When BaMgAuSi2 (#22) is calculated with PET-MAD-S 1.6 (machine-learned potential), the unit cell volume (Z = 4) is 439.1 Å³.

We ran OFR2 on TiCoPtAl (#216) and found that its unit cell volume is 219.7 Å³, its number of formula units Z is 4 and its volume per atom is 13.73 Å³.

We ran HSE06+D3(BJ) on Ti2S3Te (P3m1) and found that its unit cell volume is 116.9 Å³ and its number of atoms in the cell is 6.

When BaGa4O7 (#176) is calculated with r²SCAN-L, the unit cell volume is 309.6 Å³ and the number of atoms in the cell is 24.

We ran revTPSS on ordered GeS0.25Se0.25Te0.5 (#65) and found that its unit cell volume is 378.8 Å³ and its number of atoms in the cell is 16.

We ran DFT-PBE on Cs3Rh2Cl9 (#160) and found that its unit cell volume (hexagonal axes) is 1324 Å³ and its number of atoms in the cell is 42.

We ran hybrid DFT (HSE06) on Ti2VCu (#131) and found that its unit cell volume is 114.9 Å³ and its number of formula units Z is 2.

We ran HSE06+D3 on BiBr2Cl (C2/m) and found that its unit cell volume (16 atoms) is 529.8 Å³.

When AgGa4Al3 (#12) is calculated with DFT (r2SCAN), the unit cell volume (16 atoms) is 279.5 Å³.

When Ba5Al9 (#166) is calculated with DFT-PBE, the unit cell volume (hexagonal axes) is 1178 Å³ and the number of atoms in the cell is 42.

When Zr6VSb2 (P-62m) is calculated with DFT (r2SCAN), the unit cell volume is 196.7 Å³ and the number of formula units Z is 1.

We ran DFT (r2SCAN) on InGa3N4 (#160) and found that its unit cell volume (hexagonal axes) is 298.8 Å³, its number of formula units Z is 3 and its volume per atom is 12.45 Å³.

We ran DFT-PBEsol on CuHg2TlTe4 (#8) and found that its unit cell volume (16 atoms) is 518.8 Å³ and its volume per atom is 32.42 Å³.

When AgSbS3 (C2/m) is calculated with DFT (r2SCAN), the unit cell volume (20 atoms) is 516.3 Å³.

When ScAlN2 (P4/mmm) is calculated with N12, the unit cell volume (4 atoms) is 38.98 Å³.

When Au2In2Bi (#156) is calculated with DFT (r2SCAN), the unit cell volume is 127.1 Å³, the number of formula units Z is 1 and the volume per atom is 25.42 Å³.

When La2PtGa (#123) is calculated with PET-OMat-S (machine-learned potential), the unit cell volume is 103.6 Å³ and the number of atoms in the cell is 4.

We ran r²SCAN+rVV10 on TiV2S7 (#11) and found that its unit cell volume (60 atoms) is 1103 Å³.

When KSrBeCl5 (C2/c) is calculated with r²SCAN+rVV10, the unit cell volume is 913.3 Å³ and the number of atoms in the cell is 32.

We ran hybrid DFT (HSE06) on AgGaSe2 (#115) and found that its unit cell volume is 99.99 Å³ and its number of atoms in the cell is 4.

We ran DFT (r2SCAN) on MgGa3SnP5 (#1) and found that its unit cell volume is 220.4 Å³, its number of atoms in the cell is 10 and its volume per atom is 22.04 Å³.

When Al4PAs3 (#8) is calculated with GFN1-xTB (tight binding), the unit cell volume is 344.5 Å³, the number of formula units Z is 2 and the volume per atom is 21.53 Å³.

When Ta2W2Cu (#139) is calculated with hybrid DFT (HSE06), the unit cell volume (10 atoms) is 159.9 Å³.

We ran MEAM (force field) on NiPd (#166) and found that its unit cell volume (hexagonal axes) is 79.11 Å³ and its number of formula units Z is 3.